Calculated properties

Compound, Symmetry, Theory, Remark, Result
Ba5Y8Ni4O21, I4/m, r2SCAN+U, -, unit cell volume (Z = 2) 1070 Å³
BeWO₄, P2/c, r²SCAN, -, unit cell volume (12 atoms) 125.9 Å³
Cd₂MgSSe₂, P3̄m1, SCAN+rVV10, -, volume of the conventional unit cell (6 atoms) 126.0 Å³; volume per atom 20.99 Å³
PtSi₂, Fm3̄m, revTPSS, -, volume of the conventional unit cell 190.2 Å³; number of formula units Z 4; volume per atom 15.85 Å³
ordered Ga₀.₇₅In₀.₂₅Sb, P4̄3m, PET-OMAD-S (machine-learned potential), -, conventional cell volume (8 atoms) 240.0 Å³
In3C2F, Pm, r²SCAN, -, cell volume (Z = 12) 1395 Å³
La₂AgCd₃, P6̄m2, HISS+SOC, -, cell volume 158.8 Å³; number of atoms in the cell 6; volume per atom 26.46 Å³
cubic Ca₂Si, -, r²SCAN, -, volume of the conventional unit cell 368.2 Å³; number of formula units Z 4
ordered Mg₀.₅Zn₀.₅O, C2/m, GGA-PBE, -, volume of the conventional unit cell 158.3 Å³; number of atoms in the cell 16; volume per atom 9.896 Å³
Ca₂MgO₃, P3̄m1, r²SCAN, -, conventional cell volume 73.83 Å³; number of formula units Z 1; volume per atom 12.31 Å³
Sc₄C₂Cl₅, C2/m, r2SCAN+rVV10, -, unit cell volume (22 atoms) 416.7 Å³
Sr2CaO2I2, C2/m, r²SCAN, -, cell volume V (Z = 2) 379.2 Å³; volume per atom 27.09 Å³
Al₅PAs₄, I4̄m2, PBEsol+D3(BJ), -, cell volume 436.6 Å³; number of formula units Z 2
hcp Al, -, revPBE, -, unit cell volume (2 atoms) 33.23 Å³
RbMnCl₃, P4/mbm, BLYP, not the ground state, cell volume V (10 atoms) 272.3 Å³
HoErO2S, P3m1, r²SCAN, -, cell volume (Z = 1) 79.60 Å³; volume per atom 15.92 Å³